First-principles data

orthorhombic MoNb₂Ti [Cmm2] was studied in DFT-HSE06, where its DOS near E_F (about ±0.2 eV) equals 0.993 states/eV per atom and its average band velocity magnitude at E_F equals 3.745 10⁵ m/s.
orthorhombic In₃Sc₄Te [Cmmm] (keeping the Sc₄Bi₃Te lattice) was studied in DFT (LDA), where its DOS near E_F (about ±0.2 eV) equals 0.845 states/eV per atom.
Y2GaAg [Fm-3m] was studied in DFT-r2SCAN, where its DOS near E_F (about ±0.2 eV) equals 0.619 states/eV per atom, its average band velocity magnitude at E_F equals 3.274 10⁵ m/s, its directionally averaged bare plasma frequency equals 3.157 eV and its ρ_0λ averaged over transport directions equals 20.22 10⁻¹⁶ Ω m².
rhombohedral AlPt₂Y [R-3m] was studied in DFT-PBEsol, where its DOS near E_F (about ±0.2 eV) equals 0.472 states/eV per atom, its average band velocity magnitude at E_F equals 6.339 10⁵ m/s, its polycrystalline shear modulus in the Voigt-Reuss-Hill approximation equals 43.65 GPa, its Young's modulus E in the Hill approximation equals 116.5 GPa, its elastic constant C11 equals 216.9 GPa and its elastic constant C12 equals 111.9 GPa.